First-principles data

[r²SCAN+rVV10] orthorhombic CsK2PtO2 (Pnnm, orthorhombic): total magnetic moment per atom = 0.17 μB per atom
[r2SCAN meta-GGA] bandylite (Cu[B(OH)4]Cl): dNN(H–O) = 0.98 angstrom, dNN(B–O) = 1.47 angstrom, dNN(Cu–O) = 1.95 angstrom, dNN(H–Cl) = 2.25 angstrom
[HSE06 hybrid DFT] SrCa3Hf4O12 (Pm), Sr vacancy (remark: further charges may be stable): (3+/2+) level relative to the valence band maximum = 0.48 eV, (3+/2+) level's depth below the conduction band minimum = 5.59 eV, (2+/2−) level relative to the valence band maximum = 1.16 eV, (2+/2−) level's depth below the conduction band minimum = 4.91 eV
[r2SCAN meta-GGA] orthorhombic Y3MgN (Pmmm, orthorhombic): zz component of the Mg electric-field-gradient tensor in its principal axis system = 1.54 ×10²¹ V/m², asymmetry parameter of the electric field gradient at Mg = 0.21, magnitude of the Mg quadrupole coupling constant = 7.43 MHz, highest Mg NQR frequency = 2.21 MHz, zz component of the N electric-field-gradient tensor in its principal axis system = -1.32 ×10²¹ V/m², asymmetry parameter of the electric field gradient at N = 0.25
[r2SCAN meta-GGA] ZrRhPtAu (Pmmm): Zr 4d electron count per atom (filled states) = 2.9, occupied Zr 4d band center relative to the Fermi level = -4.15 eV, Rh 4d electron count per atom (filled states) = 8.4, occupied Rh 4d band center relative to the Fermi level = -3.06 eV, Pt 5d electron count per atom (filled states) = 9.0, occupied Pt 5d band center relative to the Fermi level = -4.27 eV
[HSE06 hybrid DFT] rhombohedral RbSmS2 (R-3m, rhombohedral), holes: Seebeck coefficient α for a doping density of 1e+18/cm³ at 300 K = 564 uV/K, Seebeck coefficient α for a doping density of 1e+19/cm³ at 300 K = 368 uV/K, Seebeck coefficient α for a doping density of 1e+20/cm³ at 300 K = 182 uV/K, Seebeck coefficient α for a doping density of 1e+21/cm³ at 300 K = 46 uV/K
[AMSET without the carriers' screening of phonons (r²SCAN's bands fitted to HSE06's, with spin-orbit coupling)] Ba3LaBi3 (R3c), temperature: 900, bands: hse06, carriers: holes, doping: 19: S (AMSET, p = 10¹⁹ cm⁻³, T = 900 K) = 246 uV/K, maximum p-type power factor at 900 K from AMSET = 7.6 μW/(cm K²), doping-optimised p-type AMSET power factor along the most favourable axis at 900 K = 8.3 μW/(cm K²), thermoelectric power factor (PF) anisotropy ratio, best/worst axis, with hole doping optimized for the best axis (AMSET, T = 900 K) = 1.1, ZT_max (p-type, T = 900 K, κph assumed) = 0.48
[r2SCAN meta-GGA] monoclinic Li4GaSbO6 (C2, monoclinic): energy above the ground-state hull = 0.0 meV/atom, E_coh = 4.49 eV per atom, crystallographic density Dx = 4.77 g/cm^3, E_form (SOC) = -2.090 eV per atom